Simulation summary

Fe3Cu (I4/mmm) | MACE-MPA-0 (machine-learned potential) | unit cell volume (8 atoms) 94.05 Å³